DFT results

formula; space group; method; result
Sr3Sc2IrO9; P-3m1; DFT-r2SCAN; "energy above hull 0.0 meV/atom; cohesive energy 5.91 eV/atom; density 5.82 g/cm³; formation energy with spin-orbit coupling -2.843 eV/atom"
NiHfF6; R-3; r²SCAN+U; "energy above hull 13 meV/atom; density 5.15 g/cm³; formation energy with spin-orbit coupling -3.408 eV/atom"